DFT results

formula & space group & system & functional & remark & result & observed \\
\hline
barium hexafluoropalladate & R-3 & - & r2SCAN & - & strongest IR peak position 582 cm⁻¹; maximum IR mode intensity 729 km/mol; sum of infrared (IR) band intensities 1525 km/mol; highest longitudinal-optic (LO) polar mode frequency 652 cm⁻¹ & - \\
TlAgSe & P4/nmm & on the lattice of KAgSe & HSE06 & - & calculated minimum direct band gap 1.471 eV & - \\
Mn2Ge & I4/mmm & - & r2SCAN & - & bulk modulus 85 GPa & - \\
magnesium thioaluminate (0001) & R-3m & top layer S, then Al, from the bulk band edges & r2SCAN+rVV10 & - & valence band maximum below the vacuum level 5.6 eV & - \\
CsRbLi4BiSb & Pmm2 & - & r2SCAN & - & wavenumber of the lowest-lying optical phonon at the Brillouin zone centre (negative if imaginary) 36.60 cm⁻¹ & - \\
γ-manganese dioxide & C2/m & - & r2SCAN+U & - & distance to the convex hull 0.0 meV/atom; theoretical density 4.97 g/cm^3 & MnO2 (pyrolusite, P42/mnm): density = 5 g/cm³ (specific gravity) \\
NSe2 & P1 & - & r2SCAN & signs depend on the cell's orientation & SHG coefficient d12 -1.79 pm/V; SHG coefficient d31 1.05 pm/V; SHG coefficient d32 0.58 pm/V; SHG coefficient d11 0.16 pm/V & - \\
SrTi2As2O & P4/mmm & - & PBEsol & - & theoretical density 5.27 g/cm^3; energy relative to competing phases 29 meV/atom; density of states at the Fermi level 0.58 per eV per atom & - \\
AuRbTe & Pmma & - & HSE06 + SOC & - & Seebeck coefficient at zero doping and 900 K with 1/τ(E) ∝ DOS(E) -675 μV K⁻¹ & - \\
Mo3Bi10O24 & C2 & - & r2SCAN shifted to the HSE06 gap & - & lowest photon energy with direct absorption coefficient α_dir ≥ 1 μm⁻¹ 3.92 eV; calculated onset–gap separation (E_onset − E_gap) 0.10 eV; lowest photon energy with direct absorption coefficient α_dir ≥ 10 μm⁻¹ 4.21 eV; absorption coefficient at 589 nm from direct transitions 0.00 per μm; ideal solar cell efficiency for a 0.5 μm thick absorber with direct absorption only 0.1 % & - \\
HgAg2Rb2Cl6 & R-3m & - & r2SCAN+rVV10 & - & electron effective mass in the ab plane 0.24 m_e; c-axis electron effective mass 0.31 m_e & - \\
Pd2IrFe3 & Cmmm & - & r2SCAN & - & maximum local magnetic moment 3.32 μB; spontaneous magnetization 0.00 T; absolute DOS spin polarization at E_F 0.00 %; min(E_non-FM) − E_FM -33 meV per magnetic atom & - \\